Simulation summary

We ran DFT (PBEsol) on LiCdGa [Pnma] and found that its conventional cell volume (12 atoms) is 205.9 Å³ and its volume per atom is 17.16 Å³.

We ran SevenNet-0 (machine-learned potential) on γ-TaNO and found that its cell volume (24 atoms) is 330.6 Å³.

We ran DFT (r2SCAN) on Pt2CuAl5 [Pm] and found that its unit cell volume is 117.1 Å³, its number of formula units Z is 1 and its volume per atom is 14.64 Å³.

When GeSnO3 [Pm-3m] is calculated with DFT (r2SCAN), the unit-cell volume is 64.76 Å³, the number of formula units Z is 1 and the volume per atom is 12.95 Å³.

When corundum-type indium(III) sulfide is calculated with PET-OMAD-S (machine-learned potential), the unit cell volume (hexagonal axes) is 659.5 Å³, the number of formula units Z is 6 and the volume per atom is 21.98 Å³.

We ran PET-OMat-S (machine-learned potential) on CoPd [P4/mmm] and found that its unit-cell volume (2 atoms) is 26.62 Å³.

When La2O2Te [I4/mmm] is calculated with PET-OMAD-S (machine-learned potential), the conventional cell volume is 212.2 Å³, the number of formula units Z is 2 and the volume per atom is 21.22 Å³.

We ran DFT (PBE) on NbWAl [P-6m2] and found that its unit cell volume (3 atoms) is 50.66 Å³ and its volume per atom is 16.89 Å³.

When NiIr2Se5 [Cmcm] is calculated with r²SCAN+rVV10, the cell volume (32 atoms) is 669.1 Å³.

When ordered In0.25Al0.75Sb [P-43m] is calculated with DFT (PBE), the unit-cell volume (8 atoms) is 251.9 Å³.

When KBaScWO6 [P4/nmm] is calculated with DFT (r2SCAN), the unit cell volume (Z = 2) is 266.2 Å³ and the volume per atom is 13.31 Å³.

We ran PET-OMat-S (machine-learned potential) on Ti2Cd [I4/mmm] and found that its cell volume (6 atoms) is 110.8 Å³.